Calculated properties

LiTiTe₂ (#164)
functional: r²SCAN
cell volume V: 95.65 Å³
number of formula units Z: 1